Simulation summary

LiTa3O8 [C2/c], F on O's site, site 8f at 0.15 0.05 0.06 by r2SCAN with HSE06 band edges (remark: further charges may be stable) → emission width at 300 K (hole capture at charge 0) 0.70 eV
SrLaMgTaO₆ [Pc, no. 7], Ti atom occupying a Ta lattice site (Ti_Ta) by r2SCAN with HSE06 band edges → emission width at 300 K (electron capture at charge 0) 0.65 eV
Sc₁₁Nb₃O₂₄ [P1, no. 1], Zr atom occupying a Sc lattice site (Zr_Sc), Wyck. 1a, frac. coords. 0.18 0.36 0.88 by r2SCAN with HSE06 band edges → emission width at 300 K (hole capture at charge 0) 0.64 eV
scandium orthotantalate (ScTaO₄) [Pnc2, no. 30], Cl atom occupying an O lattice site (Cl_O), Wyckoff position 4c at (0.19, 0.21, 0.29) by r2SCAN with HSE06 band edges (remark: further charges may be stable) → emission width at 300 K (hole capture at charge 0) 0.64 eV